{"formula": "LiNbO3-type FeScO3", "xc": "a switching path (energies and Berry phases in r2SCAN+U)", "ideal switching field [MV/cm]": 32.7}